| Compound | Symmetry | Method | Mean spins within spheres (Fe) [μB] |
|---|---|---|---|
| Y4Mg3Fe | P4/mmm, #123 | r²SCAN | 2.96 |